crystal	symmetry	theory	result
LiAlSe2	I-42d	optB88-vdW	unit-cell volume 373.7 Å³; number of atoms in the cell 16
TiMo	#35	GGA-PBEsol	unit cell volume (Z = 6) 187.9 Å³
MgCdCl2Br2	Cm	PBE+D3(BJ)	volume of the unit cell 309.5 Å³; number of formula units Z 2
Ag2In2SeTe3	#38	GGA-PBEsol	unit cell volume 1013 Å³; number of formula units Z 4
Ta4W3	#8	r²SCAN	unit cell volume 238.0 Å³; number of formula units Z 2
Sc4In4AlGaN10	#6	GGA-PBEsol	unit cell volume 225.2 Å³; number of formula units Z 1
Sr2ScWO6	#148	r²SCAN+U	unit cell volume (hexagonal axes, Z = 3) 388.2 Å³
CuTe	P42/mnm	MS-B86bl	volume of the unit cell 199.2 Å³; number of atoms in the cell 8